Simulation summary

- PbZrO3(010) surface (space group No. 38), terminated by O over PbZrO, from the bulk band edges: HSE06 surface ionization energy 4.64 eV
- GaAl3P3As(11-20) surface (space group No. 156), 9.7 Å thick film: r2SCAN surface ionization energy 5.84 eV
- Pb2HgCrO6(011) surface (space group No. 2), terminated by Pb (out of PbO) over O (out of PbO) and Hg, from the bulk band edges: r²SCAN+rVV10 surface ionization energy 5.33 eV
- BiF3 (space group Pnma), (001) surface, ending in 2 F over F, from the bulk band edges: HSE06 surface ionization energy 8.19 eV
- YIrO4(001) surface (space group No. 14), terminated by O over Y, from the bulk band edges: r2SCAN surface ionization energy 4.81 eV
- α-ZnSO4(011) surface, terminated by half a plane of ZnO2 over O, from the bulk band edges: r2SCAN surface ionization energy 8.58 eV
- MgNi2O3(010) surface (space group No. 71), terminated by MgNi2O3 over MgNi2O3, from the bulk band edges: HSE06 surface ionization energy 5.75 eV
- CaMgMnF6 (space group P-31c), (10-11) surface, ending in F over Mg (out of MgF) and F, from the bulk band edges: r²SCAN+U surface ionization energy 6.76 eV
- MnPt3O8 (space group No. 166), nanosheet, 2L: optB88-vdW (remark: not the ground state) surface ionization energy 7.19 eV
- BaYCuSe3 (space group Cmcm), (011) surface, ending in Cu over Se, from the bulk band edges: HSE06 surface ionization energy 5.72 eV
- Na2TiF6(11-20) surface (space group No. 150), terminated by 2 Na over 2 F, from the bulk band edges: r2SCAN surface ionization energy 8.88 eV
- huanzalaite (MgWO4), (110)-oriented surface, terminated by 2 O over MgW, from the bulk band edges: HSE06 surface ionization energy 8.45 eV
- Ta2O5(100) surface (space group No. 12), terminated by O over TaO, from the bulk band edges: HSE06 surface ionization energy 7.95 eV
- Ba2CrNbO6(10-12) surface (space group No. 194), terminated by half a plane of O over Nb, from the bulk band edges: r²SCAN+U surface ionization energy 5.23 eV
- AgCuCdSiSe4(103) surface (space group No. 82), terminated by Ag over Se, from the bulk band edges: HSE06 surface ionization energy 5.75 eV
- Co2FeO4(110) surface (space group No. 74): r2SCAN surface ionization energy 4.60 eV
- La11Y5O24(011) surface (space group No. 5), terminated by 3 O over 3 O and O, from the bulk band edges: HSE06 surface ionization energy 6.00 eV
- Ho2GeBr2(0001) surface (space group No. 166): r²SCAN+rVV10 (remark: 4f levels left out) surface ionization energy 4.60 eV
- Ba6Mn5O16(010) surface (space group No. 64), terminated by BaO (out of BaMnO) over MnO, 2 O, BaO, Mn (out of BaMnO) and BaO, from the bulk band edges: HSE06 surface ionization energy 4.69 eV
- La2Ti4O11 (space group C2/c), (10-1) surface, ending in O over O and La, from the bulk band edges: HSE06 surface ionization energy 7.88 eV
- Ba2GeTe2S2 (space group P21/m), (001) surface, ending in Ba over Te and 2 S, from the bulk band edges: HSE06 surface ionization energy 3.93 eV
- CdSnGe2O6(001) surface (space group No. 15), 5.3 Å thick film: HISS surface ionization energy 7.18 eV
- Ba2SrSeO6 (space group Fm-3m), (110) surface, 8.8 Å film: r2SCAN surface ionization energy 4.93 eV
- SrCa3Sn2 (space group Pmc21), (011) surface, ending in Sr over CaSn, from the bulk band edges: r2SCAN surface ionization energy 2.63 eV